- laurite (ruthenium disulfide), conduction electrons: HSE06 with spin–orbit coupling Seebeck coefficient at 600 K (doping 1e+18 per cm³) -460 μV/K, Seebeck coefficient at 600 K (doping 1e+19 per cm³) -266 μV/K, Seebeck coefficient at 600 K (doping 1e+20 per cm³) -102 μV/K